Computed values

Within r2SCAN+rVV10, tetragonal Y₂NiSb₄ (P4̄m2) is found to have an energy above the convex hull of 33 meV/atom, a cohesive energy of 4.40 eV/atom, a density of states at the Fermi energy of 0.41 per eV per atom, a γ_bare of 6.79 mJ/(mol K²), a theoretical density of 6.97 g/cm³ and an E_form (SOC) of -0.860 eV/atom. Within r2SCAN+rVV10, rhombohedral Zr₄SnSe₈ (R3̄m) is found to have an energy above the convex hull of 72 meV/atom, a cohesive energy of 5.15 eV/atom, a density of states at the Fermi energy of 0.39 per eV per atom, a γ_bare of 11.8 mJ/(mol K²), a theoretical density of 5.41 g/cm³ and an E_form (SOC) of -1.374 eV/atom. orthorhombic ordered NiTe₀.₅Se₀.₅ (Amm2) was studied in r²SCAN, where its energy above the convex hull equals 118 meV/atom, its cohesive energy equals 3.68 eV/atom, its density of states at the Fermi energy equals 0.52 per eV per atom, its γ_bare equals 2.44 mJ/(mol K²), its theoretical density equals 7.49 g/cm³ and its E_form (SOC) equals -0.151 eV/atom. Within r²SCAN, orthorhombic Y₂Au₃In (Fmmm) is found to have an energy above the convex hull of 92 meV/atom, a cohesive energy of 4.29 eV/atom, a density of states at the Fermi energy of 0.49 per eV per atom, a γ_bare of 6.90 mJ/(mol K²), a theoretical density of 11.08 g/cm³ and an E_form (SOC) of -0.828 eV/atom. monoclinic Mg₂Ag₈Au (C2/m) was studied in r²SCAN, where its energy above the convex hull equals 59 meV/atom, its cohesive energy equals 2.81 eV/atom, its density of states at the Fermi energy equals 0.26 per eV per atom, its γ_bare equals 6.7 mJ/(mol K²), its theoretical density equals 9.57 g/cm³ and its E_form (SOC) equals -0.099 eV/atom. Within r²SCAN, LaRuGeF (P4/nmm) is found to have an energy above the convex hull of 28 meV/atom, a cohesive energy of 5.71 eV/atom, a density of states at the Fermi energy of 0.28 per eV per atom, a γ_bare of 2.68 mJ/(mol K²) and a theoretical density of 7.58 g/cm³. cubic Mn₃Co₈Si₅ (Pm3̄m) was studied in r²SCAN, where its energy above the convex hull equals 5 meV/atom, its cohesive energy equals 4.91 eV/atom, its density of states at the Fermi energy equals 0.19 per eV per atom, its γ_bare equals 7.0 mJ/(mol K²) and its theoretical density equals 7.46 g/cm³. Within r²SCAN, MgSc2Zr3N6 (C2/m) is found to have an energy above the convex hull of 19 meV/atom, a cohesive energy of 6.56 eV/atom, a density of states at the Fermi energy of 0.20 per eV per atom, a γ_bare of 5.6 mJ/(mol K²) and a theoretical density of 5.62 g/cm³.